Computed values

At the DFT-r2SCAN level, Co2RuInN (P4/mmm, no. 123) shows a number of electrons in occupied 5p states per In atom of 2.2, an occupied In 5p band center relative to the Fermi level of -4.00 eV, a number of electrons in occupied 2p states per N atom of 4.2 and an occupied N 2p band center relative to the Fermi level of -6.98 eV. According to DFT-r2SCAN, Zr$_4$AlN$_2$S (P-6m2, no. 187) has a number of electrons in occupied 3p states per S atom of 4.5 and an occupied S 3p band center relative to the Fermi level of -5.63 eV. At the DFT-r2SCAN level, Sr$_5$Al$_5$Sn intermetallic (P-6m2, no. 187) shows a number of electrons in occupied 3p states per Al atom of 2.6, an occupied Al 3p band center relative to the Fermi level of -2.26 eV, a number of electrons in occupied 5s states per Sn atom of 1.7, an occupied Sn 5s band center relative to the Fermi level of -6.67 eV, a number of electrons in occupied 5p states per Sn atom of 4.2 and an occupied Sn 5p band center relative to the Fermi level of -1.19 eV. According to r2SCAN+rVV10, the radium manganese arsenide RaMn$_2$As$_2$ (I4/mmm, no. 139) has a number of electrons in occupied 3d states per Mn atom of 5.5, a centre of gravity of the occupied Mn 3d states with respect to the top of the valence band of -3.05 eV, a number of electrons in occupied 4s states per As atom of 1.8, a centre of gravity of the occupied As 4s states with respect to the top of the valence band of -10.72 eV, a number of electrons in occupied 4p states per As atom of 4.6 and a centre of gravity of the occupied As 4p states with respect to the top of the valence band of -2.67 eV. According to DFT-r2SCAN, Sc4Rh3Ga (P4/mmm) has a number of electrons in occupied 3d states per Sc atom of 1.8, an occupied Sc 3d band center relative to the Fermi level of -2.54 eV, a number of electrons in occupied 4d states per Rh atom of 8.4, an occupied Rh 4d band center relative to the Fermi level of -2.94 eV, a number of electrons in occupied 4s states per Ga atom of 1.2 and an occupied Ga 4s band center relative to the Fermi level of -6.66 eV. According to DFT-r2SCAN, Ca$_6$AsP$_2$N (P2$_1$/c, no. 14) has a number of electrons in occupied 4s states per As atom of 1.8, a centre of gravity of the occupied As 4s states with respect to the top of the valence band of -9.18 eV, a number of electrons in occupied 4p states per As atom of 5.0, a centre of gravity of the occupied As 4p states with respect to the top of the valence band of -0.94 eV, a number of electrons in occupied 3p states per P atom of 4.9 and a centre of gravity of the occupied P 3p states with respect to the top of the valence band of -1.25 eV. According to r2SCAN+rVV10, AgLi$_2$Br$_2$Cl (Cmc2$_1$, no. 36) has a number of electrons in occupied 4d states per Ag atom of 9.9, a centre of gravity of the occupied Ag 4d states with respect to the top of the valence band of -1.44 eV, a number of electrons in occupied 4p states per Br atom of 5.7, a centre of gravity of the occupied Br 4p states with respect to the top of the valence band of -1.77 eV, a number of electrons in occupied 3p states per Cl atom of 5.7 and a centre of gravity of the occupied Cl 3p states with respect to the top of the valence band of -2.55 eV. At the DFT-r2SCAN level, YNi$_3$Rh$_2$ intermetallic (Cmmm, no. 65) shows a number of electrons in occupied 4d states per Y atom of 2.1, an occupied Y 4d band center relative to the Fermi level of -2.63 eV, a number of electrons in occupied 3d states per Ni atom of 8.8, an occupied Ni 3d band center relative to the Fermi level of -1.88 eV, a number of electrons in occupied 4d states per Rh atom of 8.4 and an occupied Rh 4d band center relative to the Fermi level of -2.76 eV.